First-principles data

[r2SCAN] Fe3Pt4Cu2 in C2/m, #12: mean Bader atomic volume of iron = 10.1 Å^3, mean Bader atomic volume of platinum = 17.7 Å^3, mean Bader atomic volume of copper = 10.7 Å^3
[r²SCAN with HSE06 band edges] spinel ZnAl2S4, Al vacancy (VAl), at the defect's most favorable μ limit (remark: further charges may be stable): defect formation energy with EF halfway between the VBM and CBM = 2.79 eV